Computed values

We ran MACE-MPA-0 (machine-learned potential) on Mn₃CoIn₄ [No. 123] and found that its unit cell volume is 137.4 Å³, its number of formula units Z is 1 and its volume per atom is 17.17 Å³. We ran r²SCAN on MnTe [No. 221] and found that its unit cell volume (2 atoms) is 45.80 Å³. When BaSrZr₂O₆ [No. 6] is calculated with MACE-MPA-0 (machine-learned potential), the unit cell volume is 151.3 Å³, the number of formula units Z is 1 and the volume per atom is 15.13 Å³. We ran r²SCAN on Y₈FeSb₃Te₄ [No. 166] and found that its unit cell volume (hexagonal axes, 48 atoms) is 1397 Å³. We ran r²SCAN on Be₁₈Al₂SiC₁₁ [No. 164] and found that its unit cell volume is 482.6 Å³, its number of formula units Z is 2 and its volume per atom is 7.540 Å³. When Fe₃O₄(OH)·2H₂O [No. 9] is calculated with r2SCAN+U+rVV10, the unit cell volume is 473.4 Å³, the number of formula units Z is 4 and the volume per atom is 7.890 Å³. We ran AM05 on Na₃TaS₄ [No. 121] and found that its unit cell volume is 457.8 Å³, its number of atoms in the cell is 16 and its volume per atom is 28.61 Å³. When AgFeC2O6 [R-3] is calculated with PET-OMat-S (machine-learned potential) (remark: not the ground state), the unit cell volume (hexagonal axes) is 339.5 Å³ and the number of formula units Z is 3. We ran SevenNet-0 (machine-learned potential) on Ni4CuAl3 [Pmmm] and found that its unit cell volume is 94.67 Å³, its number of atoms in the cell is 8 and its volume per atom is 11.83 Å³. We ran r²SCAN on YMg₁₁In [No. 12] and found that its unit cell volume (26 atoms) is 607.6 Å³. We ran MACE-MPA-0 (machine-learned potential) on ordered HfAs₀.₅P₀.₅ [No. 166] and found that its unit cell volume (hexagonal axes) is 224.0 Å³ and its number of atoms in the cell is 12. We ran GGA-PBEsol on Hf₂Co [No. 140] and found that its unit cell volume is 208.0 Å³ and its number of atoms in the cell is 12. We ran r²SCAN on Cu8ScGa7O16 [C2/m] and found that its unit cell volume is 711.0 Å³ and its number of atoms in the cell is 64. When USiS [No. 129] is calculated with GGA-PBEsol, the unit cell volume (Z = 2) is 107.9 Å³. We ran r²SCAN on D024 TiPd₃ [No. 194] and found that its unit cell volume is 236.2 Å³ and its number of atoms in the cell is 16. When BaAlSb₂O₈ [No. 164] is calculated with DFT-LDA, the unit cell volume (12 atoms) is 191.1 Å³. When CaGaAlS4 [P4/nbm] is calculated with r2SCAN+rVV10+SOC, the unit cell volume is 303.8 Å³ and the number of atoms in the cell is 14. We ran PET-OMat-S+D3(BJ) (machine-learned potential) on ordered CuGaSe₁.₅S₀.₅ [No. 5] and found that its unit cell volume (16 atoms) is 333.0 Å³. When Ti₂CoIr₃ [No. 166] is calculated with SevenNet-0 (machine-learned potential), the unit cell volume (hexagonal axes) is 265.6 Å³ and the number of atoms in the cell is 18. When NiSi₂P₃ [No. 44] is calculated with GGA-PBEsol, the unit cell volume is 204.8 Å³ and the number of atoms in the cell is 12. We ran rev-vdW-DF2 on Ge₂Pb₃C₃Sn₂ [No. 156] and found that its unit cell volume is 225.3 Å³ and its number of formula units Z is 1. When LiIn₂SbTe₂ [No. 119] is calculated with TM, the unit cell volume is 395.1 Å³ and the number of atoms in the cell is 12. We ran r2SCAN+D3 on 6H-perovskite Ba₃ZnSb₂O₉ and found that its unit cell volume is 426.6 Å³ and its number of atoms in the cell is 30. When Ba₃Sb₂P₄ [No. 14] is calculated with r²SCAN, the unit cell volume is 1665 Å³, the number of atoms in the cell is 54 and the volume per atom is 30.84 Å³.